First-principles data

In2SnGeSe4 (space group P2/m) was studied in MACE-MPA-0 (machine-learned potential), where its wavenumber of the lowest-lying optical phonon at the Brillouin zone centre (negative if imaginary) equals 30.19 cm^-1. Li5MgHf18N24 (space group P-3m1, trigonal) was studied in DFT (PBEsol), where its G equals 189 GPa and its elastic modulus (E) equals 456 GPa. Cs2Na2P2Se6 (space group C2/m, monoclinic) was studied in r2SCAN+rVV10, where its mean Bader effective charge QB of Cs equals 0.79 e, its mean Bader effective charge QB of Na equals 0.84 e, its mean Bader effective charge QB of P equals 0.42 e and its mean Bader effective charge QB of Se equals -0.69 e. Within r2SCAN meta-GGA, TlMnIO6 (space group P312) is found to have a Tl-site Vzz of -11.8 ×10²¹ V/m², an electric field gradient asymmetry η at the thallium nucleus of 0.00, a Mn-site Vzz of 1.35 ×10²¹ V/m², an electric field gradient asymmetry η at the manganese nucleus of 0.08, an unsigned quadrupole coupling constant (QCC) of Mn of 10.7 MHz and a frequency of the uppermost Mn NQR line of 3.22 MHz. ScGaO3 (space group C2/c) was studied in r2SCAN meta-GGA, where its conduction band edge slope dE_c/dT at room temperature with fixed lattice parameters equals -0.30 meV/K, its ZPR_c at fixed lattice constants equals -203 meV and its CB edge energy shift ΔEc at room temperature excluding lattice expansion equals -250 meV. Within r2SCAN meta-GGA, Y2Rh2In (space group Immm, orthorhombic) (remark: metallic, and in good metals electrons carry most of the heat) is found to have an electron thermal conductivity ke at room temperature (WF law) of 20 W/m-K, a bulk modulus divided by modulus of rigidity of 3.22, a longitudinal wave velocity of 4.45 km/s, a transverse acoustic velocity of 2.08 km/s, a Debye-averaged speed of sound of 2.35 km/s, a Debye temperature TD of 252 K and a theoretical minimum κL of 0.62 W/m-K. The (001) surface of Sr2IrSi3 (space group Fmmm) (ending in half a plane of Sr over 2 Si) was studied in r2SCAN meta-GGA, where its outward displacement of the outermost Sr atoms relative to the slab centre equals -0.28 Å. La2Fe2Si2B (space group C2/m) was studied in r2SCAN meta-GGA (remark: The state that began with all its spins parallel has lost its moments, and lies 47 meV per spin above this order in r2SCAN, which is far less than parallel spins do in the model. So its spins don't follow the model, and none of these values can be relied on), where its Néel temperature equals 296 K, its TMF equals 476 K, its Curie–Weiss temperature equals -790 K, its energy span of the magnon dispersion equals 230 meV and its spin-wave velocity vsw (maximum) equals 110 km/s. Free carriers (electrons) in MgAsS3 (space group C2/m, monoclinic) was studied in r2SCAN+SOC, where its Seebeck coefficient S at T = 600 K and doping concentration 1e+18 cm⁻³ equals -657 uV/K, its Seebeck coefficient S at T = 600 K and doping concentration 1e+19 cm⁻³ equals -459 uV/K, its Seebeck coefficient S at T = 600 K and doping concentration 1e+20 cm⁻³ equals -264 uV/K and its Seebeck coefficient S at T = 600 K and doping concentration 1e+21 cm⁻³ equals -102 uV/K. Within r2SCAN+SOC, valence-band holes in Na3BiO4 (space group P2/c, monoclinic) (remark: The holes are so heavy that they may hop rather than move in bands, which the calculation assumes) is found to have a Seebeck coefficient S at T = 600 K and doping concentration 1e+18 cm⁻³ of 830 uV/K, a Seebeck coefficient S at T = 600 K and doping concentration 1e+19 cm⁻³ of 632 uV/K, a Seebeck coefficient S at T = 600 K and doping concentration 1e+20 cm⁻³ of 433 uV/K and a Seebeck coefficient S at T = 600 K and doping concentration 1e+21 cm⁻³ of 236 uV/K. Within r2SCAN+rVV10, Rb2Ag2PaTe4 (space group C2/m) is found to have an average volume of rubidium atoms by Bader partitioning of 29.0 Å^3, an average volume of silver atoms by Bader partitioning of 22.2 Å^3, an average volume of protactinium atoms by Bader partitioning of 23.2 Å^3 and an average volume of tellurium atoms by Bader partitioning of 43.7 Å^3. Within r2SCAN meta-GGA, Co with Au in solid solution (550 K) is found to have a segregation free energy at grain boundaries (ΔF_seg) of -0.791 eV, a minimum segregation energy of -1.236 eV and a solute misfit volume of 6.983 Å^3.